Computed values

crystal, space group, functional, remark, magnetic moment [μB per formula unit]
MnPt2Cu, I4/mmm, r²SCAN, -, 0.00
tetragonal Al4PtCo2, P4/mmm, PBE, -, 0.74
SiO2, C2/m, r²SCAN, -, 0.00
tetragonal VYbO4, I41/amd, r²SCAN, -, 1.00
orthorhombic NiCo2Mn3As3, Amm2, r²SCAN, -, 9.83
rhombohedral TlFeO3, R-3, r²SCAN, not the ground state, 2.85
Ti4IrBi2, I4/mcm, r²SCAN, -, 0.00
orthorhombic NiPd4Ca4As5, Cmcm, PBE, -, 0.00